Simulation summary

With r2SCAN, we obtain for tetragonal Mg$_4$In$_2$N (space group #141) a constant-volume heat capacity at 50 K of 39.9 J/(mol K), a constant-volume heat capacity at 100 K of 92.4 J/(mol K), a constant-volume heat capacity at 200 K of 140.7 J/(mol K), a constant-volume heat capacity at 298 K of 156.8 J/(mol K), a constant-volume heat capacity at 600 K of 170.1 J/(mol K) and a constant-volume heat capacity at 1000 K of 172.9 J/(mol K). Calculations on monoclinic MgSn$_2$Se$_4$ (space group #12) with r2SCAN+rVV10 yield a constant-volume heat capacity at 50 K of 76.3 J/(mol K), a constant-volume heat capacity at 100 K of 130.9 J/(mol K), a constant-volume heat capacity at 200 K of 161.0 J/(mol K), a constant-volume heat capacity at 298 K of 168.0 J/(mol K), a constant-volume heat capacity at 600 K of 172.9 J/(mol K) and a constant-volume heat capacity at 1000 K of 174.3 J/(mol K). With PBEsol+DMFT, we obtain for a (10-10) film of TiPdIn (about 8 Å thick) a Sommerfeld coefficient of 14.451 mJ/(mol K²). With r2SCAN, we obtain for monoclinic Ti$_3$O$_3$N$_2$ (space group #8) a constant-volume heat capacity at 50 K of 11.2 J/(mol K), a constant-volume heat capacity at 100 K of 46.4 J/(mol K), a constant-volume heat capacity at 200 K of 108.0 J/(mol K), a constant-volume heat capacity at 298 K of 144.0 J/(mol K), a constant-volume heat capacity at 600 K of 181.6 J/(mol K) and a constant-volume heat capacity at 1000 K of 192.8 J/(mol K).